Simulation summary

## Chevrel-phase Mo₆LaSe₈, (101̄1) surface, outermost layer half a layer of La, subsurface Se
DFT-r2SCAN results
tensile surface stress averaged over directions: -1.7 N/m